Simulation summary

We ran GGA-PBEsol on Ca3Hf2ZrO9 [Cmmm] and found that its conventional cell volume is 409.3 Å³, its number of formula units Z is 2 and its volume per atom is 13.64 Å³.